With r2SCAN with the coupling to phonons, we obtain for orthorhombic NbPd7 (Cmmm, no. 65) (spin-orbit: if heavy) a Sommerfeld coefficient γ in r2SCAN, with any correction for spin-orbit coupling of 10.32 mJ/(mol K²).
With BEEF-vdW, we obtain for In8P3Sb5 (P3m1) a formation energy of -0.09 eV/atom.
Calculations on negative charge carriers (e⁻) in monoclinic CaGe(PO4)2 (C2/c, no. 15) with r2SCAN with spin–orbit coupling yield a Seebeck coefficient at 600 K (doping 1e+18 per cm³) of -558 μV/K, a Seebeck coefficient at 600 K (doping 1e+19 per cm³) of -362 μV/K, a Seebeck coefficient at 600 K (doping 1e+20 per cm³) of -186 μV/K and a Seebeck coefficient at 600 K (doping 1e+21 per cm³) of -96 μV/K.
Calculations on α-BP3N6 with r2SCAN yield a mean phonon frequency (B) of 772 cm-1, a mean phonon frequency (P) of 589 cm-1 and a mean phonon frequency (N) of 708 cm-1.
Calculations on the hydrogen interstitial (H_i) in ZrCuSiAs-type LaZnAsO (P4/nmm, no. 129) with r2SCAN with HSE06 band edges yield a transition level above valence band (+1/-1) of 0.82 eV and a transition level below conduction band (+1/-1) of 0.48 eV.
With r2SCAN, we obtain for GaPO3S (P1) (at 600 K) an isochoric heat capacity of 2.18 MJ/(m³ K).
Calculations on orthorhombic Gd2HgPb3 (Cmmm, no. 65) with r2SCAN yield a field gradient Vzz (Gd) of -2.34 ×10²¹ V/m², a field gradient's asymmetry (Gd) of 0.83, a quadrupole coupling size (Gd) of 71.8 MHz and a highest NQR line (Gd) of 39.8 MHz.
With HSE06, we obtain for a random alloy of CuGaTe0.75S1.25 (I-42d) a calculated band gap with spin-orbit coupling of 1.44 eV.
Calculations on rock-salt lead monotelluride (Fm-3m, no. 225) with r2SCAN+rVV10 yield a net magnetic moment of 0.00 μB/atom.
Calculations on orthorhombic BaSr2SnS4 (Imma, no. 74) with r2SCAN+rVV10 yield a formation energy of -1.92 eV/atom.
With r2SCAN+rVV10, we obtain for CdPSe2S (C2/m) an electrons per atom (filled shells, Cd 4d) of 10, a band centre from the valence band top (filled shells, Cd 4d) of -8.15 eV, an electrons per atom (filled shells, P 3p) of 3.0, an electrons per atom (filled shells, Se 4p) of 4.6, a band centre from the valence band top (filled shells, Se 4p) of -2.43 eV and an electrons per atom (filled shells, S 3p) of 4.7.
With r2SCAN, we obtain for hexagonal TiPtZn (P-62m, no. 189) a mean Bader basin volume (Ti) of 10.2 Å³, a mean Bader basin volume (Pt) of 21.6 Å³ and a mean Bader basin volume (Zn) of 13.2 Å³.
With r2SCAN+rVV10, we obtain for monoclinic Na3La2NdTe6 (C2/m, no. 12) (remark: 4f levels left out) a calculated least direct gap of 2.01 eV, a calculated band gap with spin-orbit coupling of 1.41 eV and a calculated least direct gap with spin-orbit coupling of 1.89 eV.
With PBEsol, we obtain for Mg4CuAg3Al4 (P2/m) a formation energy of -0.17 eV/atom.
Calculations on monoclinic CsPdI2Br6 (C2, no. 5) with r2SCAN+rVV10 yield a calculated least direct gap of 0.59 eV and a calculated band gap with spin-orbit coupling of 0.46 eV.
Calculations on orthorhombic Y6CuAu5 (Cmmm, no. 65) with r2SCAN yield a states at the Fermi level per eV per atom of its element (Y 4d) of 0.70, a states at the Fermi level per eV per atom of its element (Cu 3d) of 0.10 and a states at the Fermi level per eV per atom of its element (Au 5d) of 0.083.